Simulation summary

CuHf₂O₅ (space group P2₁, #4) / r2SCAN / formation energy: -2.95 eV per atom
Ta₂NbB₄ (space group Immm, #71) / LDA / formation energy: -0.82 eV per atom